Calculated properties

Formula, Symmetry, Case, Functional, Remark, Formation energy [eV per atom]
Sc2HfVO, "P4/mmm, no. 123", -, r2SCAN, not the ground state, -1.1
Ni2Ru3, "R-3m, no. 166", -, rev-vdW-DF2, doubtful: it includes the strain energy of another functional's geometry, 0.2
SrMgZnSi2, "I-4, no. 82", -, PBEsol, -, -0.3
Rb2RhCl6, Fm-3m, -, r2SCAN+rVV10, -, -1.5
Zr2S, Pnma, -, r2SCAN, -, -1.2
LaCu2As2, "P-3m1, no. 164", -, PBEsol, -, -0.6
OsMo7Se16, "Cm, no. 8", -, optB88-vdW, -, -0.6
C12H8Eu2N4O14, C2/c, -, r2SCAN+rVV10, -, -1.1
TbAc2InO6, "P21/c, no. 14", -, r2SCAN, -, -3.3
HgMg4S5, "I-4, no. 82", -, r2SCAN, -, -1.4
Pd3Pt3Ge8, "P2/m, no. 10", -, r2SCAN, -, -0.3
TiVCr, "I4mm, no. 107", -, r2SCAN, -, 0.1
HNiS2, "Pmn21, no. 31", -, rev-vdW-DF2, -, -0.3
Ti2PdSi2, "P4/mbm, no. 127", -, r2SCAN, -, -0.8
Ce2CoSi3, "P6/mmm, no. 191", -, r2SCAN, -, -0.7
AgVNO5, "C2, no. 5", non-spin-polarized, r2SCAN+U+rVV10, -, -1.2
Ir3Zn8, C2/m, -, r2SCAN, -, -0.2
PbSn2ZnTe4, "P4mm, no. 99", -, PET-OMAD-S (machine-learned potential), -, -0.2
nickel monophosphide, "Pbca, no. 61", -, r2SCAN, -, -0.5
Ti2NbTa3N6, "R3, no. 146", -, r2SCAN+SOC, -, -1.3
Mn2SCl2, "P-3m1, no. 164", -, r2SCAN+rVV10, -, -1.4
Li2SrCrO4, I-42m, -, SCAN, doubtful: it includes the strain energy of another functional's geometry, -2.6
Hf4Se5S3, "Pm, no. 6", "Pm chemical order, 46% hetero-pairs", PET-OMAD-S+D3(BJ) (machine-learned potential), -, -1.4
Sr6CSCl6, "P4/mmm, no. 123", -, PBEsol+D3(BJ), doubtful: it includes the strain energy of another functional's geometry, -1.9